Computed values

formula  space group  theory  energy required to release solid I [eV atom⁻¹]
antimony telluroiodide  C2/m, monoclinic  r²SCAN+D4  0.57